Calculated properties

1. Y4PdAl (C2/c): DFT-r2SCAN energy above hull 109 meV/atom, cohesive energy 4.41 eV/atom, density 4.93 g/cm³
2. BiPtAlO6 (P-31c): DFT-r2SCAN vibrational free energy (50 K) 73 meV/atom, vibrational free energy (100 K) 72 meV/atom, vibrational free energy (200 K) 65 meV/atom, vibrational free energy (298 K) 50 meV/atom, vibrational free energy (600 K) -27 meV/atom, vibrational free energy (1000 K) -185 meV/atom
3. Cu2TeCl6 (R-3): r2SCAN+rVV10 shifted to the HSE06 gap onset of direct absorption at 1 per μm 2.79 eV, calculated onset above band gap 0.19 eV, onset of direct absorption at 10 per μm 2.88 eV, direct absorption at 589 nm 0.00 per μm, efficiency of an ideal solar cell 0.5 μm thick by direct absorption 6.7 %
4. Rb2Sn2Ge2O7 (P-3m1): DFT-r2SCAN electron mass (in the ab plane) 0.49 m_e, electron mass (along c) 1.4 m_e